At the r2SCAN+rVV10 level, C12H6KN4O2S (No. 11) shows a rigid-layer exfoliation energy of 16.3 meV/Å^2, a d_interlayer (bulk) of 7.84 Å and a closest interlayer contact distance of 2.17 Å.